## cristobalite-like boron phosphate
r²SCAN results
band edge's slope at 300 K (valence edge at a fixed lattice): 0.45 meV/K
band edge's zero point shift (valence edge at a fixed lattice): 640 meV
band edge's shift at 300 K (valence edge at a fixed lattice): 708 meV

## PtInF6 (P-1)
r²SCAN results
vibrational free energy (50 K): 49 meV/atom
vibrational free energy (100 K): 46 meV/atom
vibrational free energy (200 K): 32 meV/atom
vibrational free energy (298 K): 9 meV/atom
vibrational free energy (600 K): -102 meV/atom
vibrational free energy (1000 K): -305 meV/atom

## NbRhCu (I4mm)
r²SCAN results
reflectance (450 nm): 56 %
reflectance (550 nm): 54 %
reflectance (633 nm): 50 %
reflectance (650 nm): 49 %

## CaNb2N4 (Cmcm)
r²SCAN results
theoretical band gap: 0.5 eV

## GaAl2As3 (Cc)
HSE06 with spin–orbit coupling results
undoped carriers of each sign (900 K): 3.5e+14 per cm³

## La4BCl4 (C2/m)
r2SCAN+rVV10 results
unscreened plasma energy of free electrons: 2.27 eV
least unscreened plasma energy over polarisations: 1.44 eV
lowest plasmon: 11.24 eV
sunlight absorbed by an opaque piece: 61 %
daylight through a 10 nm film: 59 %
width of hyperbolic range: 0.09 eV

## Mn3Cu (Pm-3m)
r²SCAN results
theoretical band gap: 0.0 eV

## Ba2AgAu3Ge4 (P-4m2)
r²SCAN results
absorption of a small sphere in water (400 to 700 nm): 22 μm²/μm³
absorption of a small sphere in water (700 to 1350 nm): 6.8 μm²/μm³

## Au6Zn (P4/mmm)
r²SCAN results
field gradient Vzz (Zn): -0.66 ×10²¹ V/m²
field gradient's asymmetry (Zn): 0.00
quadrupole coupling size (Zn): 1.95 MHz
highest NQR line (Zn): 0.586 MHz

## ZrNCl (R-3m), at 600 K
r2SCAN+rVV10 results
cubic forces at classical thermal displacements percent of harmonic: 17
four phonon percent of heat carrying phonons scattering: 9
tunnelling percent of conductivity: 2

## Sc2GaN3 (P2/m)
HSEsol results
theoretical smallest direct gap: 1.615 eV

## C26H8Br2F14N2O4 (P-1), at 1 GPa
LDA results
theoretical smallest direct gap: 1.742 eV

## K2LiAs (R3m)
PET-MAD-S 1.6 (machine-learned potential) results
bulk modulus: 13 GPa

## InPS4 (I-4), As_S center
HSE06 results
transition level above valence band (+1/0): 0.92 eV
transition level below conduction band (+1/0): 2.58 eV
transition level above valence band (0/-1): 1.95 eV
transition level below conduction band (0/-1): 1.55 eV

## SrBiMnFeO6 (R3)
r2SCAN+U results
shear modulus: 83.1 GPa
Young's modulus: 212 GPa
Poisson ratio: 0.27
density: 7.15 g/cm³
hydrostatic bulk modulus: 154 GPa
universal anisotropy index: 0.21

## Mg2Ag3Cd3 (P-6m2), -1.6% uniaxial deformation along [1-100]
PBEsol results
volume: 18 Å³ per atom

## Zn2Sn2As2PSb (P1)
SevenNet-0 (machine-learned potential) results
energy of mixing from Zn2Sn2As3Sb and Zn2Sn2P3Sb in the C2 structure: -3.515 meV/atom

## RbSb2Se4 (P-1)
r2SCAN+rVV10 results
elastic constant (C11): 30.4 GPa
elastic constant (C12): 13.0 GPa
elastic constant (C13): 16.5 GPa
elastic constant (C22): 53.3 GPa
elastic constant (C23): 18.1 GPa
elastic constant (C33): 37.4 GPa

## Sn2TaO6 (P-31c)
r2SCAN+rVV10 results
volume: 13 Å³ per atom

## SrPdNpS3 (P21/m)
r²SCAN results
net magnetic moment: 0.6 μB per atom

## CuAl (C2/m)
r²SCAN results
highest phonon energy: 48 meV

## Ca2Au4Al3Sn (P-4m2)
r²SCAN results
states at Fermi level with spin-orbit coupling: 0.37 per eV per atom

## SrPd2Sn4 (Pnma)
r²SCAN results
states at the Fermi level per eV per atom of its element (Sr 4d): 0.26
states at the Fermi level per eV per atom of its element (Pd 4d): 0.24
states at the Fermi level per eV per atom of its element (Sn 5s): 0.13
states at the Fermi level per eV per atom of its element (Sn 5p): 0.36

## Sr2Al2GeO7 (P21)
r²SCAN results
remark: signs depend on the cell's orientation
Pockels coefficient (r61): -0.07 pm/V
Pockels coefficient (r32): 0.02 pm/V